First-principles data

orthorhombic Cd4S3Te (space group Cmmm) / r²SCAN / cell volume V 356.8 Å³ / number of formula units Z 2